Computed values

HSE06 gives MoGd2O6 (P2_12_12_1) (temperature: 300) (remark: without scattering by spins) a lattice thermal conductivity in its best direction at 300 K by the Boltzmann equation in HSE06 of 2.73 W/(m K), a mean lattice thermal conductivity with one isotope of each element at 300 K by the Boltzmann equation in HSE06 of 2.65 W/(m K), a lattice thermal conductivity along a at 300 K by the Boltzmann equation in HSE06 of 2.54 W/(m K), a lattice thermal conductivity along b at 300 K by the Boltzmann equation in HSE06 of 2.73 W/(m K) and a lattice thermal conductivity along c at 300 K by the Boltzmann equation in HSE06 of 2.65 W/(m K).
r²SCAN gives Al4Pd3MgCa2 (P-4m2) a states at the Fermi level per eV per atom of its element (Ca 3d) of 0.47, a states at the Fermi level per eV per atom of its element (Pd 4d) of 0.21 and a states at the Fermi level per eV per atom of its element (Al 3p) of 0.66.
r²SCAN gives PtRu2 (I4/mmm) an elastic constant (C11) of 624 GPa, an elastic constant (C12) of 104 GPa, an elastic constant (C13) of 201 GPa, an elastic constant (C33) of 495 GPa, an elastic constant (C44) of 176 GPa and an elastic constant (C66) of 142 GPa.
r²SCAN predicts that EuPt4Ge12 (Im-3) has a largest spin moment within a sphere of 6.79 μB.